First-principles data

1. InGa₄P₃Sb₂ (R3m, No. 160), biaxially strained by +3% in the (0001) plane, cell otherwise fixed: r2SCAN strain-induced change in total energy 20.76 meV atom⁻¹, direction-averaged in-plane stress σip (positive for tension) 4.183 GPa
2. In3AlP3As (Amm2), -2.4% biaxial strain in the (010) plane: PBEsol strain-induced change in total energy 11.87 meV atom⁻¹, direction-averaged in-plane stress σip (positive for tension) -3.236 GPa
3. rutile tin(IV) oxide (P4₂/mnm, No. 136), uniaxial strain ε = -2% along [001]: PBEsol strain-induced change in total energy 4.884 meV atom⁻¹, uniaxial stress (tension positive) -6.331 GPa
4. GeSi₅ (Imm2, No. 44), uniaxial strain ε = +3% along [001]: MACE-MPA-0 (machine-learned potential) strain-induced change in total energy 5.039 meV atom⁻¹, uniaxial stress (tension positive) 2.697 GPa
5. tetragonal calcium titanium trioxide, uniaxial strain ε = -0.75% along [110]: PBEsol strain-induced change in total energy 0.578 meV atom⁻¹, uniaxial stress (tension positive) -2.221 GPa
6. lithium niobate-type zinc metagermanate, biaxially strained by -1.6% in the (11-20) plane: LDA strain-induced change in total energy 5.783 meV atom⁻¹, direction-averaged in-plane stress σip (positive for tension) -6.285 GPa
7. GaCoF₆ (R-3, No. 148), uniaxial strain ε = -0.75% along [0001]: CHGNet 0.3.0 (machine-learned potential) strain-induced change in total energy 0.075 meV atom⁻¹, uniaxial stress (tension positive) -0.304 GPa
8. MnCoPd₂Ni₈ (P-1, No. 2), biaxially strained by +2.4% in the (001) plane: PET-OMat-S (machine-learned potential) strain-induced change in total energy 13.00 meV atom⁻¹, direction-averaged in-plane stress σip (positive for tension) 7.108 GPa
9. InTaO₄ (indium orthotantalate) (Cmmm, No. 65), biaxially strained by +4.5% in the (001) plane: PBEsol strain-induced change in total energy 44.41 meV atom⁻¹, direction-averaged in-plane stress σip (positive for tension) 12.42 GPa
10. rhombohedral barium metatitanate, biaxially strained by +2% in the (10-10) plane: rigid-ion Morse (force field) (remark: doubtful) strain-induced change in total energy 9.555 meV atom⁻¹, direction-averaged in-plane stress σip (positive for tension) 5.791 GPa
11. WAl5 (R32), -1% biaxial strain in the (10-10) plane: PET-OMAD-S (machine-learned potential) strain-induced change in total energy 2.961 meV atom⁻¹, direction-averaged in-plane stress σip (positive for tension) -3.068 GPa
12. cubic zinc dioxide, biaxially strained by -4.5% in the (001) plane: r2SCAN (remark: doubtful: two programs disagree under PBEsol) strain-induced change in total energy 38.50 meV atom⁻¹
13. Sr₂CaBi₂ (Cmc2₁, No. 36), biaxially strained by +2% in the (001) plane: r2SCAN (remark: doubtful: it relaxed to a cell whose proportions differ from the given one's by over 8%) strain-induced change in total energy 3.629 meV atom⁻¹, direction-averaged in-plane stress σip (positive for tension) 0.676 GPa